Simulation summary

* Zr₂Ni₆Al intermetallic [P3̄m1]: DFT (r2SCAN) density of states at the Fermi energy 0.50 per eV per atom
* USe₂Br [Cmcm]: r²SCAN+rVV10 normalized first moment of the occupied Br 4p projected density of states about EF -3.38 eV
* TiAl₅ intermetallic [P6₃22]: DFT (r2SCAN) net magnetic moment μ 0.23 μ_B/atom
* Ta₆Nb₃Ru intermetallic [P2₁/m]: DFT (r2SCAN) average volume per atom 17.5 Å³ per atom